Calculated properties

SrGa4 (112) (I4/mmm)/MgB4 (101) (Pnma) interface by r²SCAN+rVV10 (remark: this method failed a lab check: work of separation) -> work of separation per unit area 1.88 J/m^2
Sn (100) (I41/amd)/SrMg (110) (Pm-3m) interface by r²SCAN+rVV10 -> work of separation per unit area 1.45 J/m^2, shortest distance across the interface 2.98 Å, work function of Sn minus that of SrMg 1.13 eV
Pnma ZrPtGe(001) on I4/mmm Nd2O2Te(101) by r²SCAN+rVV10 (remark: this method failed a lab check: work of separation) -> work of separation per unit area 1.52 J/m^2
RbCaF3 (110) (Pm-3m)/SiGe (110) (F-43m) interface by r²SCAN+rVV10 -> work of separation per unit area 0.95 J/m^2, shortest distance across the interface 1.69 Å, interface dipole -1.98 eV
Fm-3m Ir(111) on Fm-3m ZrN(100) by r²SCAN+rVV10 -> work of separation per unit area 3.72 J/m^2, shortest distance across the interface 2.70 Å, work function of Ir minus that of ZrN 3.49 eV
SrO2 (001) (I4/mmm)/TiPtGe (110) (F-43m) interface by r²SCAN+rVV10 -> work of separation per unit area 4.22 J/m^2, shortest distance across the interface 1.73 Å, interface dipole -1.54 eV
Sr3BiN (110) (Pm-3m)/Cs2TeCl6 (110) (Fm-3m) interface by r²SCAN+rVV10 -> work of separation per unit area 1.13 J/m^2, shortest distance across the interface 2.85 Å
Ta2C (10-10) (P-3m1)/La2O2S (01-11) (P-3m1) interface by r²SCAN+rVV10 (remark: this method failed a lab check: work of separation) -> work of separation per unit area 1.83 J/m^2
MnAs (10-10) (P63/mmc)/LuS (100) (Fm-3m) interface by r²SCAN+rVV10 -> work of separation per unit area 1.76 J/m^2, shortest distance across the interface 2.77 Å, work function of MnAs minus that of LuS 2.45 eV
Li2Te (110) (Fm-3m)/CrN (100) (Fm-3m) interface by r²SCAN+rVV10 -> work of separation per unit area 0.58 J/m^2, shortest distance across the interface 2.09 Å, interface dipole 0.00 eV
F-43m GaN(110) on Fm-3m ZrO2(111) by r²SCAN+rVV10 -> work of separation per unit area 1.85 J/m^2, shortest distance across the interface 1.88 Å, interface dipole 0.27 eV
Co2MnSi (110) (Fm-3m)/SrRuO3 (100) (Pnma) interface by r²SCAN+rVV10 -> work of separation per unit area 2.22 J/m^2, shortest distance across the interface 1.91 Å, work function of Co2MnSi minus that of SrRuO3 -0.14 eV
LaS (100) (Fm-3m)/MoN (10-10) (P63mc) interface by r²SCAN+rVV10 -> work of separation per unit area 2.24 J/m^2, shortest distance across the interface 2.55 Å, work function of LaS minus that of MoN -2.40 eV
Pd (111) deposited on HfO2 (−111) (baddeleyite structure) by r²SCAN+rVV10 (remark: this method failed a lab check: a work of adhesion's change between two substrates) -> interface separation energy 1.30 J/m^2, work of adhesion (capped at twice the metal surface energy) 1.30 J/m^2, equilibrium wetting angle θeq 108 °
TbZn (110) (Pm-3m)/Cr3C (010) (Pnma) interface, lattice match 2 by r²SCAN+rVV10 -> work of separation per unit area 3.80 J/m^2, shortest distance across the interface 2.51 Å, work function of TbZn minus that of Cr3C -1.07 eV
As2O5 (100) (P212121)/AlP (100) (F-43m) interface by r²SCAN+rVV10 -> work of separation per unit area 2.23 J/m^2, shortest distance across the interface 1.76 Å, interface dipole 0.28 eV
AgAlSe2 (101) (I-42d)/MoSe2 (0001) (P63/mmc) interface by r²SCAN+rVV10 -> work of separation per unit area 0.272 J/m^2, shortest distance across the interface 2.98 Å, interface dipole 0.186 eV
Sr2Ta2O7 (010) (Cmcm)/SrTiO3 (110) (Pm-3m) interface by r²SCAN+rVV10 -> work of separation per unit area 1.08 J/m^2, shortest distance across the interface 2.39 Å, interface dipole -0.313 eV
MoTe2 (0001) (P63/mmc)/Sc2Si2O7 (010) (C2/m) interface by r²SCAN+rVV10 -> work of separation per unit area 0.44 J/m^2, shortest distance across the interface 3.05 Å, interface dipole -0.07 eV
Rh(001) on ZrO2(110) (polar orthorhombic hafnia structure) by r²SCAN+rVV10 (remark: this method failed a lab check: a work of adhesion's change between two substrates) -> interface separation energy 1.85 J/m^2, work of adhesion (capped at twice the metal surface energy) 1.85 J/m^2, equilibrium wetting angle θeq 113 °
CuGaS2 (110) (I-42d)/CuCl (110) (F-43m) interface by r²SCAN+rVV10 -> work of separation per unit interface area 0.81 J/m^2, minimum film–substrate interatomic distance 2.17 Å, interface dipole 0.17 eV
NiAl(110) on WSi2(101) (molybdenum disilicide structure) by r²SCAN+rVV10 -> interface separation energy 3.48 J/m^2, work of adhesion (capped at twice the metal surface energy) 3.48 J/m^2, equilibrium wetting angle θeq 42 °, interfacial separation 1.76 Å
HoHg (110) (Pm-3m)/CaMg2Bi2 (0001) (P-3m1) interface by r²SCAN+rVV10 (remark: this method failed a lab check: work of separation) -> work of separation per unit area 1.29 J/m^2
CaO (100) (Fm-3m)/NaMgF3 (101) (Pnma) interface by r²SCAN+rVV10 -> work of separation per unit area 0.710 J/m^2, shortest distance across the interface 2.16 Å, interface dipole -1.06 eV
Ir2P (100) (Fm-3m)/MgTe (11-20) (P63mc) interface by r²SCAN+rVV10 (remark: this method failed a lab check: work of separation) -> work of separation per unit area 1.91 J/m^2
IrO2 (110) (P42/mnm)/Sb2Te3 (0001) (R-3m) interface by r²SCAN+rVV10 (remark: this method failed a lab check: work of separation) -> work of separation per unit area 0.89 J/m^2
Sr (111) deposited on Mo2C (110) (ζ-Fe2N type) by r²SCAN+rVV10 -> interface separation energy 2.23 J/m^2, equilibrium wetting angle θeq 0 °, interfacial separation 2.10 Å
MgF2 (101) (P42/mnm)/PtF4 (100) (Fdd2) interface, lattice match 2 by r²SCAN+rVV10 -> work of separation per unit area 1.55 J/m^2, shortest distance across the interface 1.99 Å, interface dipole -3.22 eV
ScRh3 (100) (Pm-3m)/Y2BiO2 (001) (I4/mmm) interface by r²SCAN+rVV10 -> work of separation per unit area 3.60 J/m^2, shortest distance across the interface 2.72 Å, work function of ScRh3 minus that of Y2BiO2 -0.34 eV
I4/mcm BaTe2(112) on P63/mmc InSe(0001) by r²SCAN+rVV10 -> work of separation per unit area 0.313 J/m^2, shortest distance across the interface 3.19 Å, interface dipole -0.332 eV
YPt2 (111) (Fd-3m)/Pt (111) (Fm-3m) interface by r²SCAN+rVV10 -> work of separation per unit area 4.49 J/m^2, shortest distance across the interface 2.55 Å, work function of YPt2 minus that of Pt -2.15 eV
AgScSe2 (10-12) (P-3m1)/HfS3 (001) (P21/m) interface by r²SCAN+rVV10 -> work of separation per unit area 0.27 J/m^2, shortest distance across the interface 2.92 Å, interface dipole 0.75 eV